Computed values

Task: estimate the r²SCAN+SOC result for Ni$_{3}$Au$_{3}$Ag$_{2}$ (space group Fmm2, no. 42) (remark: doubtful; another spin order may be lower).
Answer: magnetic moment 1.49 μB per formula unit

Q: What does r²SCAN+D4 give for (N$_{2}$O$_{4}$)(Br$_{2}$) (space group P$\bar{1}$, no. 2)?
A: The magnetic moment is 0.00 μB per formula unit.